Computed values

## ZrNbGa [P4/nmm], (100) surface, 3.8 Å film
PBEsol+DMFT results
electronic heat capacity coefficient γ: 10.698 mJ/(mol K²)

## TiMoN [P4/mmm]
PBEsol+DMFT results
electronic heat capacity coefficient γ: 6.897 mJ/(mol K²)

## CoCuAg [I4mm], P = 8 GPa
PBEsol+DMFT results
electronic heat capacity coefficient γ: 64.74 mJ/(mol K²)

## VSe2 [Cmcm]
PBEsol+DMFT results
electronic heat capacity coefficient γ: 17.127 mJ/(mol K²)

## MoPO5 [C2/c], P = 4 GPa
PBEsol+DMFT results
electronic heat capacity coefficient γ: 28.665 mJ/(mol K²)

## Co3Rh5 [P4/mmm]
PBEsol+DMFT results
electronic heat capacity coefficient γ: 65.192 mJ/(mol K²)

## Cr6ZnSi [P4/mmm]
PBEsol+DMFT results
electronic heat capacity coefficient γ: 40.856 mJ/(mol K²)

## NbIn3 [I4/mmm]
PBEsol+DMFT results
electronic heat capacity coefficient γ: 2.348 mJ/(mol K²)

## ZrCoSi [Pnma], (010) surface, 3.8 Å film
PBEsol+DMFT results
electronic heat capacity coefficient γ: 9.237 mJ/(mol K²)

## beta-MoGe2 [I4/mmm]
PBEsol+DMFT results
electronic heat capacity coefficient γ: 1.323 mJ/(mol K²)

## TiAl6 [C2/m]
PBEsol+DMFT results
electronic heat capacity coefficient γ: 13.559 mJ/(mol K²)

## ScTiO [P4/nmm]
PBEsol+DMFT results
electronic heat capacity coefficient γ: 5.928 mJ/(mol K²)

## TaCo2 [Fd-3m], uniaxial [111] strain of -1.5%
PBEsol+DMFT results
electronic heat capacity coefficient γ: 17.715 mJ/(mol K²)

## Ta2RuFe3(10-10) surface [P63/mmc], film thickness 8.2 Å
PBEsol+DMFT results
electronic heat capacity coefficient γ: 80.40 mJ/(mol K²)

## Sn2Ni4SeS5 [Cm]
PBEsol+DMFT results
electronic heat capacity coefficient γ: 28.04 mJ/(mol K²)

## FeRhS4 [P21/c], (010) surface, 5.5 Å film
PBEsol+DMFT results
electronic heat capacity coefficient γ: 14.364 mJ/(mol K²)

## MnFe6Al5 [Cmmm], -3% biaxial strain in the (001) plane, other dimensions held
PBEsol+DMFT results
electronic heat capacity coefficient γ: 126.0 mJ/(mol K²)

## CuClI [P-1]
PBEsol+DMFT results
electronic heat capacity coefficient γ: 2.469 mJ/(mol K²)

## Co5Ru4 [I4/mmm]
PBEsol+DMFT results
electronic heat capacity coefficient γ: 56.745 mJ/(mol K²)

## WMoPt2 [P4/mmm], on the lattice of WMoRh2
PBEsol+DMFT results
electronic heat capacity coefficient γ: 9.632 mJ/(mol K²)

## Nb2MoGa2(101) surface [P4/mbm], film thickness 7.8 Å
PBEsol+DMFT results
electronic heat capacity coefficient γ: 6.130 mJ/(mol K²)

## VTi2Si2C5 [P3m1]
PBEsol+DMFT results
electronic heat capacity coefficient γ: 17.14 mJ/(mol K²)

## V3Zn2 [I4/mmm]
PBEsol+DMFT results
electronic heat capacity coefficient γ: 12.565 mJ/(mol K²)

## L10 CoNi, superlattice period 1 + 1
PBEsol+DMFT results
electronic heat capacity coefficient γ: 40.30 mJ/(mol K²)